Simulation summary

With r2SCAN+rVV10, we obtain for AgSb4Te7 (P-3m1) an energy above hull of 0.0 meV/atom, a cohesive energy of 2.78 eV/atom, a states at Fermi level of 0.35 per eV per atom, an unenhanced Sommerfeld coefficient of 10.0 mJ/(mol K²), a density of 6.61 g/cm³ and a formation energy with spin-orbit coupling of -0.112 eV/atom. With r2SCAN, we obtain for Y2Cu4AgGa3 (P-4m2) an energy above hull of 56 meV/atom, a cohesive energy of 3.89 eV/atom, a states at Fermi level of 0.55 per eV per atom, an unenhanced Sommerfeld coefficient of 12.9 mJ/(mol K²) and a density of 7.22 g/cm³. With PBEsol+DMFT, we obtain for HfIrCoIn (F-43m) an electronic heat capacity coefficient γ of 22.788 mJ/(mol K²). With r2SCAN, we obtain for pure Ni3Sn4 a volume change on forming from the elements of -12.5 %, a heat of formation of -165.2 kJ/mol, an energy above competing phases of -7.7 kJ/mol, a Young's modulus of 142 GPa, a bulk modulus of 112 GPa and a shear modulus of 55 GPa. With r2SCAN, we obtain for MnAl5 (I4/mcm) an energy above hull of 89 meV/atom, a cohesive energy of 3.60 eV/atom, a states at Fermi level of 0.46 per eV per atom, an unenhanced Sommerfeld coefficient of 6.54 mJ/(mol K²) and a density of 3.22 g/cm³. With r2SCAN, we obtain for La6Fe2In (Immm) an energy above hull of 102 meV/atom, a cohesive energy of 4.00 eV/atom, a states at Fermi level of 0.83 per eV per atom, an unenhanced Sommerfeld coefficient of 17.64 mJ/(mol K²) and a density of 6.39 g/cm³. With r2SCAN, we obtain for Ni5B3 (I4/mcm) an energy above hull of 38 meV/atom, a cohesive energy of 5.48 eV/atom, a states at Fermi level of 0.45 per eV per atom, an unenhanced Sommerfeld coefficient of 8.40 mJ/(mol K²) and a density of 8.02 g/cm³. With r2SCAN, we obtain for CoGe2 (Cmce) an energy above hull of 60 meV/atom, a cohesive energy of 4.17 eV/atom, a states at Fermi level of 0.33 per eV per atom, an unenhanced Sommerfeld coefficient of 2.37 mJ/(mol K²) and a density of 8.00 g/cm³. Experiment gives CoGe2 (face-centered orthorhombic) a density of 7.5 g/cm³. Calculations on Cs2Au2TiTe4 (C222) with r2SCAN+rVV10 yield a vibrational entropy (50 K) of 108.9 J/(mol K), a vibrational entropy (100 K) of 220.5 J/(mol K), a vibrational entropy (200 K) of 359.1 J/(mol K), a vibrational entropy (298 K) of 444.6 J/(mol K), a vibrational entropy (600 K) of 599.4 J/(mol K) and a vibrational entropy (1000 K) of 713.7 J/(mol K). Calculations on VPd2Au (R-3m) with PBEsol+DMFT yield an electronic heat capacity coefficient γ of 14.072 mJ/(mol K²). With r2SCAN+U, we obtain for Sr3CoScO6 (R-3c) an isochoric heat capacity (50 K) of 29 J/(mol K), an isochoric heat capacity (100 K) of 89 J/(mol K), an isochoric heat capacity (200 K) of 177 J/(mol K), an isochoric heat capacity (298 K) of 220 J/(mol K), an isochoric heat capacity (600 K) of 258 J/(mol K) and an isochoric heat capacity (1000 K) of 268 J/(mol K). Calculations on Sc5RuGa2 (Pbam) with r2SCAN yield an energy above hull of 37 meV/atom, a cohesive energy of 4.57 eV/atom, a states at Fermi level of 0.62 per eV per atom, an unenhanced Sommerfeld coefficient of 11.68 mJ/(mol K²) and a density of 4.90 g/cm³. With r2SCAN+rVV10, we obtain for CsLiAuSb (R3m) an energy above hull of 42 meV/atom, a cohesive energy of 2.82 eV/atom, a states at Fermi level of 0.02 per eV per atom, an unenhanced Sommerfeld coefficient of 0.24 mJ/(mol K²), a density of 6.10 g/cm³ and a formation energy with spin-orbit coupling of -0.572 eV/atom. With r2SCAN+U, we obtain for CuPtO4 (P21/c) an energy above hull of 112 meV/atom, a states at Fermi level of 0.19 per eV per atom, an unenhanced Sommerfeld coefficient of 2.76 mJ/(mol K²), a density of 8.67 g/cm³ and a formation energy with spin-orbit coupling of -0.539 eV/atom. Calculations on La6Si7Br3 (Pmmn) with r2SCAN yield an energy above hull of 0.0 meV/atom, a cohesive energy of 4.98 eV/atom, a states at Fermi level of 0.25 per eV per atom, an unenhanced Sommerfeld coefficient of 9.6 mJ/(mol K²) and a density of 5.02 g/cm³. Calculations on URu2Si2 (I4/mmm) with r2SCAN yield an energy above hull of 0.0 meV/atom, a cohesive energy of 6.31 eV/atom, a states at Fermi level of 0.49 per eV per atom, an unenhanced Sommerfeld coefficient of 5.75 mJ/(mol K²), a density of 9.95 g/cm³ and a formation energy with spin-orbit coupling of -0.836 eV/atom. In the lab, it shows a Sommerfeld coefficient of 180 mJ/(mol K²) (C/T extrapolated to 0 K) and a density of 10.1 g/cm³ (body-centred tetragonal). Calculations on CrCo3S4 (P-43m) (-1% biaxial strain parallel to (001)) with PBEsol+DMFT yield an electronic heat capacity coefficient γ of 21.768 mJ/(mol K²). With r2SCAN+rVV10, we obtain for a-HfSiZrON (22.2 at.% Hf, 6.9 at.% Si, 5.5 at.% Zr, 57.5 at.% O and 7.8 at.% N) (remark: a learned potential made the glass) a vibrational entropy at 300 K of 2.26 k_B per atom and a zero-point energy of 75.2 meV/atom. Calculations on Ti3Ga2Al3 (Pmmm) with r2SCAN yield an energy above hull of 20 meV/atom, a cohesive energy of 4.28 eV/atom, a states at Fermi level of 0.45 per eV per atom, an unenhanced Sommerfeld coefficient of 8.56 mJ/(mol K²) and a density of 4.85 g/cm³. Calculations on Pd2AgTe (Fm-3m) with r2SCAN yield an energy above hull of 102 meV/atom, a cohesive energy of 3.51 eV/atom, a states at Fermi level of 0.39 per eV per atom, an unenhanced Sommerfeld coefficient of 3.64 mJ/(mol K²), a density of 10.55 g/cm³ and a formation energy with spin-orbit coupling of -0.163 eV/atom. With r2SCAN, we obtain for ZrTi2Ga4 (I4/mmm) an isochoric heat capacity (50 K) of 43.4 J/(mol K), an isochoric heat capacity (100 K) of 103.6 J/(mol K), an isochoric heat capacity (200 K) of 149.8 J/(mol K), an isochoric heat capacity (298 K) of 162.4 J/(mol K), an isochoric heat capacity (600 K) of 171.5 J/(mol K) and an isochoric heat capacity (1000 K) of 173.6 J/(mol K). With r2SCAN, we obtain for Mg2Ag3Al (Cmcm) an energy above hull of 76 meV/atom, a cohesive energy of 2.71 eV/atom, a states at Fermi level of 0.27 per eV per atom, an unenhanced Sommerfeld coefficient of 3.84 mJ/(mol K²) and a density of 6.26 g/cm³. Calculations on a (1 1 0)-oriented Hf3Mn2Ag surface (P4/mmm) (8.8 Å thin film) with PBEsol+DMFT yield an electronic heat capacity coefficient γ of 30.534 mJ/(mol K²). With r2SCAN, we obtain for Li3Ni3Sn2 (R3m) an energy above hull of 15 meV/atom, a cohesive energy of 3.43 eV/atom, a states at Fermi level of 0.42 per eV per atom, an unenhanced Sommerfeld coefficient of 8.00 mJ/(mol K²), a density of 6.60 g/cm³ and a formation energy with spin-orbit coupling of -0.280 eV/atom.